First-principles data

[r2SCAN] AgTeO3 (P21/m): energy above the ground-state hull = 0.0 meV per atom, cohesive energy per atom = 3.53 eV atom⁻¹, ρ_calc = 6.81 g/cc, DFT+SOC formation energy = -0.785 eV atom⁻¹
[r2SCAN] RbSbSeO6 (P312): energy above the ground-state hull = 64 meV per atom, cohesive energy per atom = 3.77 eV atom⁻¹, ρ_calc = 4.47 g/cc, DFT+SOC formation energy = -1.228 eV atom⁻¹
[r2SCAN+U] PbFe3(PO4)(SO4)(OH)6 (R3m): energy above the ground-state hull = 0.0 meV per atom, ρ_calc = 4.28 g/cc, DFT+SOC formation energy = -1.610 eV atom⁻¹; vs lab value: density = 4.295 g/cm³ (corkite)
[r2SCAN+rVV10] GaIrS3 (P21/m): energy above the ground-state hull = 90 meV per atom, cohesive energy per atom = 4.55 eV atom⁻¹, ρ_calc = 5.94 g/cc, DFT+SOC formation energy = -0.578 eV atom⁻¹
[r2SCAN+rVV10] ordered SrSe₀.₇₅S₀.₂₅ (#166): energy above the ground-state hull = 4 meV per atom, cohesive energy per atom = 4.78 eV atom⁻¹, ρ_calc = 4.35 g/cc
[r2SCAN] IrSbS (#14): energy above the ground-state hull = 25 meV per atom, cohesive energy per atom = 4.77 eV atom⁻¹, ρ_calc = 9.93 g/cc, DFT+SOC formation energy = -0.553 eV atom⁻¹; vs lab value: IrSbS (pyrite type, P213): density = 10.45 g/cm³ (298 K, ordered, X-ray density)
[r2SCAN] NaCuZrSeS2 (Cmcm): energy above the ground-state hull = 8 meV per atom, cohesive energy per atom = 4.53 eV atom⁻¹, ρ_calc = 4.29 g/cc
[r2SCAN+U] Mn₂OCl₂ (#70): energy above the ground-state hull = 59 meV per atom, ρ_calc = 3.57 g/cc
[r2SCAN] Mg₃CaBa₂F₁₂ (#166): energy above the ground-state hull = 88 meV per atom, cohesive energy per atom = 5.16 eV atom⁻¹, ρ_calc = 4.11 g/cc
[r2SCAN+U] MgNi2O4 (P-1): energy above the ground-state hull = 125 meV per atom, ρ_calc = 4.95 g/cc
[r2SCAN] strontium hafnium sulfide (#12): energy above the ground-state hull = 60 meV per atom, cohesive energy per atom = 5.44 eV atom⁻¹, ρ_calc = 4.93 g/cc, DFT+SOC formation energy = -2.035 eV atom⁻¹
[r2SCAN] YRa₂O₃Cl (#129): energy above the ground-state hull = 0.0 meV per atom, cohesive energy per atom = 5.58 eV atom⁻¹, ρ_calc = 6.85 g/cc, DFT+SOC formation energy = -3.165 eV atom⁻¹
[r2SCAN+rVV10] C₁₄H₆N₄O₇ (#4): energy above the ground-state hull = 572 meV per atom, cohesive energy per atom = 5.23 eV atom⁻¹, ρ_calc = 1.74 g/cc
[r2SCAN+rVV10] titanium(IV) sulfate (#12): energy above the ground-state hull = 106 meV per atom, cohesive energy per atom = 4.89 eV atom⁻¹, ρ_calc = 2.88 g/cc
[r2SCAN+U] ordered spinel lithium ferrite: energy above the ground-state hull = 0.0 meV per atom, ρ_calc = 4.74 g/cc; vs lab value: density = 4.752 g/cm³ (inverse spinel)
[r2SCAN+U] NiZnSi₂O₆ (#15): energy above the ground-state hull = 11 meV per atom, ρ_calc = 4.26 g/cc